Computed values

| crystal | symmetry | system | theory | remark | result |
|---|---|---|---|---|---|
| IrInO4 | I41md | neutral Ir-on-In antisite, 24-atom cell | DFT (r2SCAN) | - | density of states N(E) averaged over approximately E$_{F}$ ± 0.4 eV 0.509 states/eV per atom |
| Ta6WMo5 | C2/m | V substituting for Mo (site 3 of 3), 1 in 10 | HSE12s | - | density of states N(E) averaged over approximately E$_{F}$ ± 0.4 eV 0.723 states/eV per atom |
| Ba$_{2}$Pt$_{4}$Ga$_{3}$Sb | No. 21 | La-for-Ba substitution, 1 in every 6 substituted | DFT-PBEsol | - | density of states N(E) averaged over approximately E$_{F}$ ± 0.4 eV 0.423 states/eV per atom |
| Y$_{3}$Ni$_{6}$Al$_{2}$ | No. 229 | Zn-for-Al substitution, 1 in every 8 substituted | GAM | - | density of states N(E) averaged over approximately E$_{F}$ ± 0.4 eV 0.668 states/eV per atom |
| V4Ru8Ga3Si | Pmmm | -3% uniaxial strain along [010] | SCAN+rVV10 | - | density of states N(E) averaged over approximately E$_{F}$ ± 0.4 eV 0.452 states/eV per atom |
| Pd$_{3}$PtNi$_{6}$ | No. 8 | Cm-type order, 36% pairs of dissimilar atoms | hybrid DFT (HSE06) | - | density of states N(E) averaged over approximately E$_{F}$ ± 0.4 eV 0.280 states/eV per atom; spin polarization around the Fermi energy -22.82 %; maximum spin magnetic moment on a single atom 1.306 μB |
| Co$_{2}$AlSi$_{2}$ | No. 164 | Cu-for-Co substitution, 1 in every 12 substituted | DFT (r2SCAN) | - | density of states N(E) averaged over approximately E$_{F}$ ± 0.4 eV 0.257 states/eV per atom |
| Pt$_{2}$CuAl | No. 47 | Li-for-Cu substitution, 1 in every 8 substituted | hybrid DFT (HSE06) | - | density of states N(E) averaged over approximately E$_{F}$ ± 0.4 eV 0.193 states/eV per atom |
| Y6Mg2AlIn3 | I4mm | - | DFT (r2SCAN) | - | density of states N(E) averaged over approximately E$_{F}$ ± 0.4 eV 0.597 states/eV per atom |
| Pb3FeNb2O9 | P-3m1 | - | AM05 | - | density of states N(E) averaged over approximately E$_{F}$ ± 0.4 eV 0.198 states/eV per atom; spin polarization around the Fermi energy -89.19 %; maximum spin magnetic moment on a single atom 3.639 μB |
| γ-TiAl | P4/mmm | Mg substituting for Al, 6.25% Mg | DFT-PBEsol | - | density of states N(E) averaged over approximately E$_{F}$ ± 0.4 eV 0.923 states/eV per atom |
| Ta3Nb5N12 | Pm | - | DFT (LDA) | doubtful: the cells may differ in a second way, such as a distortion that only some of them made, so their differences needn't come from the stated change | density of states N(E) averaged over approximately E$_{F}$ ± 0.4 eV 0.252 states/eV per atom |
| Hg$_{7}$S$_{5}$SeTe | No. 160 | - | DFT-PBEsol | doubtful | density of states N(E) averaged over approximately E$_{F}$ ± 0.4 eV 0.362 states/eV per atom |
| YAgIn$_{5}$ | No. 123 | - | hybrid DFT (HSE06) | - | density of states N(E) averaged over approximately E$_{F}$ ± 0.4 eV 0.360 states/eV per atom |
| FeIr$_{4}$ | No. 12 | Zn-for-Fe substitution, 1 in every 6 substituted | DFT-PBEsol | - | density of states N(E) averaged over approximately E$_{F}$ ± 0.4 eV 0.927 states/eV per atom; spin polarization around the Fermi energy 1.00 %; total spin magnetic moment of the cell 2.586 μB; maximum spin magnetic moment on a single atom 2.443 μB |
| InCrO2 | C2/m | +1.5% biaxial strain in the (010) plane | WC | - | density of states N(E) averaged over approximately E$_{F}$ ± 0.4 eV 0.333 states/eV per atom; maximum spin magnetic moment on a single atom 2.630 μB |
| Y$_{8}$SbTe$_{4}$Se$_{3}$ | No. 166 | - | DFT-PBEsol | - | density of states N(E) averaged over approximately E$_{F}$ ± 0.4 eV 0.442 states/eV per atom |
| NbNi2Al3 | P4/mmm | - | SCAN | - | density of states N(E) averaged over approximately E$_{F}$ ± 0.4 eV 0.399 states/eV per atom |
| Hf$_{2}$Nb$_{3}$C$_{5}$ | No. 12 | - | DFT-PBEsol | - | density of states N(E) averaged over approximately E$_{F}$ ± 0.4 eV 0.296 states/eV per atom |
| fluorite-type PtSn$_{2}$ | - | Cr-for-Pt substitution, 1 in every 8 substituted | DFT (LDA) | - | density of states N(E) averaged over approximately E$_{F}$ ± 0.4 eV 0.361 states/eV per atom; total spin magnetic moment of the cell 2.711 μB; maximum spin magnetic moment on a single atom 2.291 μB |
| Pt$_{3}$CoCu$_{6}$Al$_{2}$ | No. 8 | - | DFT (r2SCAN) | - | density of states N(E) averaged over approximately E$_{F}$ ± 0.4 eV 0.311 states/eV per atom; spin polarization around the Fermi energy -10.62 %; maximum spin magnetic moment on a single atom 1.940 μB |
| SrRh$_{6}$As$_{4}$ | No. 187 | Sn-for-As substitution (9-fold site), 1 in every 12 substituted | mBEEF | - | density of states N(E) averaged over approximately E$_{F}$ ± 0.4 eV 0.466 states/eV per atom |
| Hg3PtSn8 | Pm-3m | on the lattice of Zn3PtSn8 | DFT (r2SCAN) | doubtful | density of states N(E) averaged over approximately E$_{F}$ ± 0.4 eV 0.478 states/eV per atom |
| BaCaZn$_{2}$Ga$_{2}$ | No. 164 | Tl-for-Ga substitution, 1 in every 8 substituted | vdW-DF-cx | - | density of states N(E) averaged over approximately E$_{F}$ ± 0.4 eV 0.529 states/eV per atom |
| Ti$_{6}$PdIn | No. 200 | Au-for-Pd substitution, 1 in every 4 substituted | r2SCAN+rVV10 | - | density of states N(E) averaged over approximately E$_{F}$ ± 0.4 eV 1.119 states/eV per atom |
| omega-phase titanium | - | - | hybrid DFT (HSE06) | - | density of states N(E) averaged over approximately E$_{F}$ ± 0.4 eV 0.639 states/eV per atom |
| Ca$_{2}$RuZn$_{3}$ | No. 166 | - | PBEsol+SOC | - | density of states N(E) averaged over approximately E$_{F}$ ± 0.4 eV 0.509 states/eV per atom |
| Pu$_{2}$Ir | No. 157 | Cu-for-Ir substitution (site 2 of 2), 1 in every 9 substituted | DFT (r2SCAN) | - | density of states N(E) averaged over approximately E$_{F}$ ± 0.4 eV 1.960 states/eV per atom; spin polarization around the Fermi energy 69.48 %; total spin magnetic moment of the cell 101.8 μB; maximum spin magnetic moment on a single atom 5.453 μB |
| SrPdFeSb$_{2}$ | No. 22 | - | DFT-PBEsol | - | density of states N(E) averaged over approximately E$_{F}$ ± 0.4 eV 0.593 states/eV per atom; maximum spin magnetic moment on a single atom 2.301 μB |
| Mo | Im-3m | Ce substituting for Mo, 1 in 32 | DFT-PBEsol | doubtful | density of states N(E) averaged over approximately E$_{F}$ ± 0.4 eV 0.660 states/eV per atom |
| YPd4P2 | P42/mnm | - | MS1 | - | density of states N(E) averaged over approximately E$_{F}$ ± 0.4 eV 0.563 states/eV per atom |
| Ti2Si3 | Fmmm | - | optB88-vdW | - | density of states N(E) averaged over approximately E$_{F}$ ± 0.4 eV 0.376 states/eV per atom |